Calculated properties

At the r2SCAN meta-GGA level, uranium cobalt boride (U3Co7B2) in #194 shows an E_above_hull of 0.0 meV per atom, a cohesive energy of 5.40 eV/atom, a volumetric mass density of 12.96 g/cm^3 and a formation energy per atom including spin-orbit coupling of -0.282 eV/atom. In experiments on U3Co7B2 (P63/mmc), the density is 12.73 g/cm³ (Dy3Ni7B2 type, X-ray diffraction).
According to r2SCAN meta-GGA, sodium platinum fluoride (NaPtF5) in #15 has an E_above_hull of 39 meV per atom, a cohesive energy of 3.55 eV/atom, a volumetric mass density of 5.16 g/cm^3 and a formation energy per atom including spin-orbit coupling of -1.981 eV/atom.
According to r²SCAN+rVV10, rubidium potassium arsenide (RbK2As) in #225 has an E_above_hull of 0.0 meV per atom, a cohesive energy of 1.89 eV/atom and a volumetric mass density of 3.02 g/cm^3.
At the r2SCAN meta-GGA level, PtO2 in Pa-3 shows an E_above_hull of 54 meV per atom, a cohesive energy of 4.36 eV/atom, a volumetric mass density of 12.67 g/cm^3 and a formation energy per atom including spin-orbit coupling of -0.599 eV/atom. Experimentally, PtO2 (P-3m1) has a density of 10.2 g/cm³. Experimentally, PtO2 (phase not stated) has a formation enthalpy of -0.4605 eV/atom.